Formula; Space group; Method; Result
BaMnGe; P4/nmm; DFT-PBE; "cell volume 177.5 Å³; number of formula units Z 2"
Ba₄Hf₃O₁₀; I4/mmm; MACE-MPA-0 (machine-learned potential); "unit cell volume 537.7 Å³; number of atoms in the cell 34"